DFT results

According to r²SCAN, orthorhombic In4AlP2N3 (Imm2, orthorhombic) has an average nearest-neighbor distance around N (CN = 4) of 2.164 Å.